| crystal | space group | theory | quadrupole coupling size (S) [MHz] | highest NQR line (S) [MHz] | field gradient Vzz (F) [×10²¹ V/m²] | field gradient's asymmetry (F) |
|---|---|---|---|---|---|---|
| C10H10FNO3S | P-1 | r2SCAN+rVV10 | 33.5 | 17.2 | 27.7 | 0.15 |